When AgSbO₃ [Pn-3, #201] is calculated with r2SCANh, the total spin moment is 0.00 μB/formula unit.

When CuCo [R-3m, #166] is calculated with DFT (PBEsol) (remark: other calculations of this phase find no net moment), the total magnetic moment is 1.57 μB/formula unit.

When FeMn₂GeC [C2/m, #12] is calculated with DFT (r2SCAN), the total moment μ_tot is 0.00 μB per formula unit.

When AlSmCaO₄ [I4mm, #107] is calculated with r2SCAN+rVV10 (remark: 4f moments left out), the magnetic moment is 0.00 μB/formula unit.

We ran DFT (r2SCAN) on BeLiAs [P4/nmm, #129] and found that its total spin moment is 0.00 μB/formula unit.

We ran DFT (r2SCAN) on TlBO₂ [P2₁, #4] and found that its net moment per formula unit is 0.00 μB.

When HfAgNaF₆ [P-6, #174] is calculated with DFT (r2SCAN), the magnetic moment is 0.00 μB/formula unit.

We ran HSE06+D3 on Ge₂P₂Se₅ [P-3m1, #164] and found that its magnetic moment is 0.00 μB/formula unit.

When B3 BeTe is calculated with r2SCAN+rVV10, the total magnetic moment is 0.00 μB/formula unit.

We ran r2SCAN+rVV10 on YO₂H₂F [P2₁/m, #11] and found that its total spin moment is 0.00 μB/formula unit.

We ran r2SCAN+rVV10 on Li2CaPuCl8 [P-1] and found that its net moment per formula unit is 4.00 μB.

When V4Co3Os [Im-3m] is calculated with hybrid DFT (HSE06) (remark: another spin order may be lower), the magnetic moment is 6.88 μB/formula unit.